Computed values

Within PBEsol, RuPdSi2 [Fm-3m] is found to have a calculated electronic band gap of 0.00 eV.
Within r2SCAN, Ni₂GaAl₂ [P3̄m1, #164] is found to have a mean Ni Bader volume of 19.4 Å^3, a mean Ga Bader volume of 13.8 Å^3 and a mean Al Bader volume of 7.6 Å^3.
Within SevenNet-0 (machine-learned potential), RhCoAl [Fmmm, #69] (remark: doubtful: it relaxed to a cell whose proportions differ from the given one's by over 8%) is found to have an average volume per atom of 15.0 Å3/atom.
C₂₃H₃₀O₉ [P1, #1] was studied in r2SCAN+SOC, where its spin splitting of the valence band equals 0.00 meV and its magnitude of the conduction-band spin splitting equals 0.00 meV.